Simulation summary

Crystal; Space group; System; Method; Result
CaScCu2Pb2; P-3m1; +1.5% biaxial strain in the (0001) plane, other dimensions held; HSE06 hybrid DFT; lowest ω_opt(Γ) (< 0 if imaginary) 54.59 cm-1
L21 HfMnRh2; -; -; r2SCAN meta-GGA; "interband part of Im ε(ω) at a photon energy of 3 eV 15; interband part of Im ε(ω) at a photon energy of 5 eV 14"